Crystal; Symmetry; Functional; Reflectivity (450 nm) [%]; Reflectivity (550 nm) [%]; Reflectivity (633 nm) [%]; Reflectivity (650 nm) [%]
monoclinic Ge₂Ho₂Rh; C2/m, monoclinic; r²SCAN; 43; 43; 47; 47
Mn5Si3-type Si₃Zr₅; -; r²SCAN; 52; 49; 53; 53
Ba2Pd4BiSb3; P-4m2; r²SCAN+rVV10; 27; 41; 59; 60
Pt6In5B2; P-62m; r²SCAN; 53; 51; 48; 48
monoclinic La₄PSeTe₂; P2/m, monoclinic; r²SCAN+rVV10; 23; 19; 11; 11
tetragonal HfInPt₆; P4/mmm, tetragonal; r²SCAN; 62; 57; 60; 61
orthorhombic ordered CuIn₁.₅Ga₄.₅; Immm, orthorhombic; r²SCAN; 84; 84; 83; 83
tetragonal GeLaMgSi; I4₁/amd, tetragonal; r²SCAN; 50; 50; 50; 50
orthorhombic Au₁₀LaSr; Pmmm, orthorhombic; r²SCAN; 46; 54; 65; 65
MoPt; Amm2; r²SCAN; 64; 62; 62; 62
orthorhombic Cu₅GeNi₆; Immm, orthorhombic; r²SCAN; 54; 61; 64; 65
hexagonal CaGe₃Ta; P6₃/mmc, hexagonal; r²SCAN; 49; 49; 52; 53
cubic AlCuY₂; Fm-3m, cubic; r²SCAN; 45; 44; 51; 52
monoclinic Ga₃Ir₂Sr₄; C2/m, monoclinic; r²SCAN; 41; 46; 52; 53
hexagonal Ni₆P₄Y; P-6m2, hexagonal; r²SCAN; 41; 42; 46; 46
tetragonal Pd₁₄SnTi; P4/mmm, tetragonal; r²SCAN; 64; 67; 68; 69
tetragonal Pd₄PtSb₃Sr₂; P-4m2, tetragonal; r²SCAN; 41; 57; 59; 58
rhombohedral CuIn₂LaPd₄; R-3m, rhombohedral; r²SCAN; 47; 54; 60; 63
Cr2B; Pnma; r²SCAN; 54; 53; 54; 54
orthorhombic Ca₂Ge₂Ni₂Rh; Pmma, orthorhombic; r²SCAN; 50; 53; 56; 56
cubic AuRh₂Se₄; Fd-3m, cubic; r²SCAN; 49; 45; 41; 41
cubic Ca₄Cs₃F₁₂; Im-3m, cubic; r²SCAN; 3; 3; 3; 3
Sc8Ru2In; Imm2; r²SCAN; 50; 51; 52; 52
tetragonal Al₂MgNiRh₄; P4/mmm, tetragonal; r²SCAN; 56; 58; 60; 60
cubic AgAuCaSc; F-43m, cubic; r²SCAN; 42; 50; 58; 59
LaPd2Zn; R-3m; r²SCAN; 46; 43; 54; 57
tetragonal Au₂BaZn₂; P4/nmm, tetragonal; r²SCAN; 67; 58; 64; 65
cubic HfInRh₂; Fm-3m, cubic; r²SCAN; 44; 36; 46; 47
tetragonal B₂C₂Ce; P4/mbm, tetragonal; r²SCAN; 28; 29; 29; 29
tetragonal Pd₄Sn₃Sr₂Y; P-4m2, tetragonal; r²SCAN; 46; 49; 54; 55
tetragonal As₂Hf; P4/nmm, tetragonal; r²SCAN; 52; 54; 52; 52
monoclinic CoLa₄Ni; P2₁/m, monoclinic; r²SCAN; 56; 58; 59; 60